Simulation summary

formula, symmetry, theory, remark, result
CuNa2P, Cmcm, HSE, -, calculated direct gap E_g^dir 1.49 eV
Ag2O14Sr9Zn4, C2/m, HSE, -, calculated direct gap E_g^dir 3.65 eV; mass per unit volume 5.44 g/cm3; ΔE vs. competing phases -6 meV atom⁻¹
LiCu2PdCl6, P1, HSE, -, calculated direct gap E_g^dir 0.75 eV
InNaSe2, I-42d, HSE, -, calculated direct gap E_g^dir 2.34 eV
As2Cd2LaO2Pu, P4mm, r²SCAN, -, calculated direct gap E_g^dir 0.53 eV
P4Se3 (tetraphosphorus triselenide), P21/m, HSE, -, calculated direct gap E_g^dir 2.65 eV
Ba2KO15P5, Pc, HSE, -, calculated direct gap E_g^dir 7.19 eV; calculated E_g (with SOC) 7.14 eV
Li3Nd3O12W2, Ia-3d, HSE, 4f levels left out, calculated direct gap E_g^dir 4.82 eV